Simulation summary

When Na3Cl2Br (P-6m2) is calculated with DFT-PBEsol, the volume of the unit cell is 141.5 Å³, the number of formula units Z is 1 and the volume per atom is 23.59 Å³.
When tetragonal LaRuAsO (P4/nmm) is calculated with OFR2, the volume of the unit cell (8 atoms) is 142.1 Å³.
We ran DFT-PBE on rhombohedral CdZnSSe (R3m) and found that its unit cell volume (hexagonal axes) is 296.3 Å³ and its number of formula units Z is 3.
When orthorhombic Ba2CoVO6 (Pmm2) is calculated with DFT-PBEsol, the unit-cell volume is 122.6 Å³ and the number of formula units Z is 1.
When rhombohedral GaAl4N2As3 (R3m) is calculated with DFT-r2SCAN, the unit-cell volume (hexagonal axes, Z = 3) is 524.2 Å³.
We ran DFT-r2SCAN on Hf2Nb3Si4 (P21/c) and found that its cell volume V (18 atoms) is 295.4 Å³ and its volume per atom is 16.41 Å³.
We ran revTPSS on rhombohedral Sb (R-3m) and found that its unit cell volume (hexagonal axes, 6 atoms) is 181.1 Å³.
We ran DFT-r2SCAN on D019 WIr3 (P63/mmc) and found that its unit cell volume (8 atoms) is 115.5 Å³.
We ran Stillinger-Weber (force field) on trigonal Hg2ZnSeTe2 (P3m1) and found that its unit cell volume (6 atoms) is 177.7 Å³ and its volume per atom is 29.61 Å³.
When Ca2ZrPbO6 (P4/mmm) is calculated with DFT-PBEsol, the unit cell volume is 143.8 Å³, the number of atoms in the cell is 10 and the volume per atom is 14.38 Å³.
When Zn3AlO4 (I-42m) is calculated with DFT-r2SCAN, the cell volume (16 atoms) is 188.3 Å³.
We ran DFT-r2SCAN on CrB-type YGe and found that its unit cell volume (8 atoms) is 181.9 Å³.
When tetragonal WNiCu2 (P4mm) is calculated with DFT-r2SCAN, the conventional cell volume (4 atoms) is 49.26 Å³ and the volume per atom is 12.32 Å³.
We ran DFT-r2SCAN on monoclinic Mg4CdHgSn2Se8 (Pm) and found that its unit-cell volume (16 atoms) is 450.1 Å³ and its volume per atom is 28.13 Å³.
When cubic Pd2Si (Fm-3m) is calculated with WC, the cell volume V (12 atoms) is 182.5 Å³.
We ran DFT-r2SCAN on orthorhombic ZrTi2NbSi8 (Pmm2) and found that its volume of the unit cell (12 atoms) is 179.9 Å³.